First-principles data

Formula	Symmetry	System	Method	Atomic volume [Å³/atom]
YCr2AlO6	R3	R3 order with 100% unlike pairs	DFT-HSE06	10.3